Calculated properties

compound & space group & functional & remark & result \\
\hline
SrSiP & P4/nmm, No. 129 & DFT (PBEsol) & - & volume 24 Å³/atom \\
CoZr2 & I4/mcm, No. 140 & RPBE & - & spin moment of Zr 0.00 μB; spin moment of Co 0.00 μB \\
Cu2CaBa2Si2 & R-3m, No. 166 & r²SCAN+rVV10 & the magnetic order is undecided & net moment 0.1 μB/atom \\
InNi2PbO6 & R3, No. 146 & DFT (r2SCAN) & - & largest atomic moment 1.33 μB; magnetisation 0.32 T; size of the spin polarisation at Fermi level 100 %; lead of parallel spins over the best other order 5 meV per magnetic atom \\
a-Ga0.8Si0.2O1.16N0.29 gate dielectric on GaN & - & r²SCAN with hybrid band edges & a learned potential made the glass; this method failed a lab check: barrier for electrons & electron barrier 0.82 eV \\
FeNb2O6 & Pbcn & r²SCAN+U shifted to the HSE06 gap & - & refractive index at 589 nm (along a) 2.53; refractive index at 589 nm (along b) 2.35; refractive index at 589 nm (along c) 2.49 \\
PbTl3Cl5 & P4_1, No. 76 & r²SCAN+rVV10 & - & gap slope with pressure -108 meV/GPa; calculated gap slope with log volume 2.80 eV; calculated least direct gap slope with log volume 2.80 eV; hydrostatic bulk modulus 26.0 GPa \\
AlSb/InGaSb (In content 31.25%) heterojunction on a (001) GaSb substrate & - & HSE06 + spin-orbit coupling & - & electron barrier from the first layer into the second -0.557 eV; hole barrier from the first layer into the second -0.548 eV; calculated first layer's gap 1.456 eV; calculated second layer's gap 0.351 eV \\